First-principles data

| Formula | Symmetry | Method | Electrons per atom (filled shells, Zn 3d) | Band centre from the valence band top (filled shells, Zn 3d) [eV] | Electrons per atom (filled shells, Se 4p) | Band centre from the valence band top (filled shells, Se 4p) [eV] | Electrons per atom (filled shells, S 3p) | Band centre from the valence band top (filled shells, S 3p) [eV] |
|---|---|---|---|---|---|---|---|---|
| Zn5SeS4 | I-4m2 | r²SCAN | 10 | -6.27 | 5.2 | -2.27 | 5.2 | -2.77 |